Simulation summary

Formula	Symmetry	Method	Raman shift of the strongest line [cm⁻¹]	Raman peak area percent (strongest line)	Raman scattering efficiency S of the strongest mode [×10⁻⁹ per cm per sr]	Total Raman efficiency S_tot [×10⁻⁹ per cm per sr]	Directionally averaged high-frequency permittivity
SrGeOSe₂	P2₁2₁2₁	DFT-r2SCAN	193	37	1200	3200	4.61